Calculated properties

Formula	Space group	Theory	Result
Ag2 Al1 Pd8	C2/m, monoclinic	r2SCAN	bare intraband plasma frequency ħω_p 4.19 eV; lowest bare plasma energy over all polarisations 3.60 eV; localised surface plasmon Q factor (−ε1/ε2) for 633 nm light 0.49; solar absorptivity of the opaque material 33 %; T_lum (film thickness 10 nm) 25 %; width of the energy range where the principal components of Re ε differ in sign 0.00 eV
ordered LaSe₀.₇₅S₀.₂₅	Cmmm, orthorhombic	r²SCAN+rVV10	bare intraband plasma frequency ħω_p 3.85 eV; lowest bare plasma energy over all polarisations 3.34 eV; lowest plasmon energy 11.55 eV; localised surface plasmon Q factor (−ε1/ε2) for 633 nm light 0.93; solar absorptivity of the opaque material 42 %; T_lum (film thickness 10 nm) 74 %
Pt5 Rh6 Ta1	Cmmm, orthorhombic	r2SCAN	bare intraband plasma frequency ħω_p 5.13 eV; lowest bare plasma energy over all polarisations 4.49 eV; localised surface plasmon Q factor (−ε1/ε2) for 633 nm light 0.62; solar absorptivity of the opaque material 25 %; T_lum (film thickness 10 nm) 14 %; width of the energy range where the principal components of Re ε differ in sign 0.00 eV
Ca1 Mg1 Zn1	P-62m, hexagonal	r2SCAN	bare intraband plasma frequency ħω_p 5.06 eV; lowest bare plasma energy over all polarisations 4.79 eV; lowest plasmon energy 10.79 eV; localised surface plasmon Q factor (−ε1/ε2) for 633 nm light 0.79; solar absorptivity of the opaque material 25 %; T_lum (film thickness 10 nm) 31 %
As1 P2 Sb3 Th6	C2/m, monoclinic	r²SCAN+rVV10	bare intraband plasma frequency ħω_p 2.57 eV; lowest bare plasma energy over all polarisations 1.47 eV; lowest plasmon energy 15.64 eV; solar absorptivity of the opaque material 54 %; T_lum (film thickness 10 nm) 46 %; width of the energy range where the principal components of Re ε differ in sign 0.18 eV
Ag6 Ga1 In5	Immm, orthorhombic	r2SCAN	bare intraband plasma frequency ħω_p 8.38 eV; lowest bare plasma energy over all polarisations 7.64 eV; lowest plasmon energy 10.02 eV; localised surface plasmon Q factor (−ε1/ε2) for 633 nm light 1.4; solar absorptivity of the opaque material 16 %; T_lum (film thickness 10 nm) 24 %
As3 La4 N2 Sr2	I4/mmm, tetragonal	r²SCAN+rVV10	bare intraband plasma frequency ħω_p 1.98 eV; lowest bare plasma energy over all polarisations 0.37 eV; lowest plasmon energy 0.80 eV; extent of the optically clear region above the plasmon energy 0.64 eV; solar absorptivity of the opaque material 69 %; T_lum (film thickness 10 nm) 55 %
In5 La6 Zn1	Cmmm, orthorhombic	r2SCAN	bare intraband plasma frequency ħω_p 2.81 eV; lowest bare plasma energy over all polarisations 2.69 eV; lowest plasmon energy 11.49 eV; localised surface plasmon Q factor (−ε1/ε2) for 633 nm light 0.07; solar absorptivity of the opaque material 40 %; T_lum (film thickness 10 nm) 20 %